Simulation summary

Within r2SCAN meta-GGA, Y4NiSn8 in Pmm2, no. 25 is found to have an enthalpy of formation of -0.6 eV per atom.
Mn2NH in P4/mmm, no. 123 was studied in r2SCAN meta-GGA, where its enthalpy of formation equals -0.4 eV per atom.